[r2SCAN+DMFT at 600 K with a fixed double counting] FeAl2Si2 in C2/m: magnetic-ion contribution to the states at the poorer edge of the DMFT gap (0 if there is no gap or a wide band sets it) = 0.00 %, DMFT average long-lived local moment per Fe atom = 0.24 μB
[r2SCAN+U] tetragonal Sr₃FeMoO₇ in I4mm, tetragonal: C11 = 255 GPa, C12 = 76.0 GPa, C13 = 82.8 GPa, C33 = 180 GPa, C44 = 55.3 GPa, C66 = 76.6 GPa
[r2SCAN+rVV10] orthorhombic Y₄SnTe₂S in Imma, orthorhombic: mean Bader basin volume V_Bader of Y = 16.9 Å3, mean Bader basin volume V_Bader of Sn = 40.0 Å3, mean Bader basin volume V_Bader of Te = 40.4 Å3, mean Bader basin volume V_Bader of S = 30.1 Å3
[r2SCAN with spin–orbit coupling] Zr2Ru3Sb2 in R3m, electrons (remark: The undoped crystal's own electrons and holes change the coefficient by 10 μV/K or more up to 10¹⁹ per cm³ at 600 K and up to 10²⁰ at 900 K, and the second set's often at heavier doping and lower temperature too. Those values, of which some even have their sign reversed, hang on the gap, and on giving electrons and holes the same relaxation time. HSE06 gives these bands a gap of 1.15 eV): thermoelectric power at 900 K and a carrier density of 1e+18 cm⁻³ = 354 uV/K, thermoelectric power at 900 K and a carrier density of 1e+19 cm⁻³ = 168 uV/K, thermoelectric power at 900 K and a carrier density of 1e+20 cm⁻³ = -450 uV/K, thermoelectric power at 900 K and a carrier density of 1e+21 cm⁻³ = -295 uV/K
[SCAN+rVV10] monoclinic Hf₅TeS₃ in Cm, monoclinic: calculated E_g = 0.0 eV
[DFT (r2SCAN)] monoclinic NaAlF₄ in P2₁/c, monoclinic: m_e* (DOS) = 0.57 m₀, N_C (300 K) = 1.1e+19 per cm³, energy separation to the next conduction band = 4.35 eV, hole effective mass = 4.4 m₀, DOS effective mass m*_DOS (holes) = 6.4 m₀, valence band effective density of states N_v at 300 K = 4e+20 per cm³
[PBEsol+DMFT at 600 K] orthorhombic CoPt₃O₆ in Cmmm, orthorhombic: fractional character of one magnetic ion type at the poorer band-gap edge from DMFT = 0.00 %
[r2SCAN with HSE06 band edges] rhombohedral LiNbO₃ in R3c, rhombohedral, substitutional Zr on the Li site (ZrLi) (remark: further charges may be stable): zero-phonon transition energy for hole capture by the q = +2 defect = 4.21 eV, d_FC (hole capture, initial charge state +2) = 0.64 eV, mean energy of the phonons coupled to hole capture by a centre of charge +2 = 82 meV, lower bound on the Huang–Rhys factor S for hole capture in charge state +2 = 7.8, classical barrier for nonradiative hole capture in charge state +2 = 4.99 eV, emission maximum assuming radiative hole capture by a center of charge +2 = 3.57 eV
[DFT (r2SCAN)] monoclinic YMg₂Cu₂ in P2₁/m, monoclinic: Re ε_r at 633 nm wavelength = -8.9, ε_2 at 633 nm = 17
[r2SCAN+rVV10] γ-PdCl₂: electron effective mass parallel to the layers = 0.66 m₀, m_e* (DOS) = 1.2 m₀, N_C (300 K) = 3.1e+19 per cm³, energy separation to the next conduction band = 0.13 eV, hole effective mass = 1.6 m₀, hole effective mass parallel to the layers = 1.4 m₀
[DFT (r2SCAN)] tetragonal Ti₄TaAl₃ in P4/mmm, tetragonal: Ti 3d electron count per atom (filled states) = 2.9, centroid of the occupied Ti 3d PDOS (E_F = 0) = -1.45 eV, Ta 5d electron count per atom (filled states) = 4.2, centroid of the occupied Ta 5d PDOS (E_F = 0) = -1.86 eV, Al 3p electron count per atom (filled states) = 2.5, centroid of the occupied Al 3p PDOS (E_F = 0) = -2.85 eV
[hybrid DFT (HSE06)] monoclinic HoMoO₄Cl in C2/m, monoclinic (remark: 4f levels left out): calculated E_g = 3.8 eV